Computed values

Task: estimate the LDA result for GeSi$_{5}$ (space group P3m1, no. 156).
Answer: unit cell volume (12 atoms) 238.6 Å³

Task: estimate the PET-OMat-S+D3(BJ) (machine-learned potential) result for PbBrI (space group P$\bar{6}$2m, no. 189).
Answer: volume of the unit cell (9 atoms) 285.1 Å³

Q: What does PBEsol+D3(BJ) give for dimagnesium carbide (space group Fm$\bar{3}$m, no. 225)?
A: The volume of the unit cell is 154.1 Å³ and the number of atoms in the cell is 12.

Task: estimate the LDA result for Sr$_{2}$SnSiGe (space group Pm, no. 6).
Answer: unit-cell volume 129.2 Å³ and number of formula units Z 1

Q: What does r2SCAN+D3(BJ) give for TaSn$_{2}$S$_{3}$Se$_{3}$ (space group P3m1, no. 156)?
A: The unit cell volume is 209.3 Å³, the number of formula units Z is 1 and the volume per atom is 23.26 Å³.

Task: estimate the r²SCAN result for MgMn3SeSTe2 (space group Cm).
Answer: conventional cell volume 447.9 Å³, number of formula units Z 2 and volume per atom 27.99 Å³

Task: estimate the r2SCAN+rVV10 result for SrCaS$_{2}$ (space group R$\bar{3}$m, no. 166).
Answer: volume of the unit cell (hexagonal axes) 299.9 Å³, number of formula units Z 3 and volume per atom 24.99 Å³

Q: What does r²SCAN give for GaAlSe$_{3}$ (space group Cc, no. 9)?
A: The unit cell volume is 507.5 Å³, the number of atoms in the cell is 20 and the volume per atom is 25.38 Å³.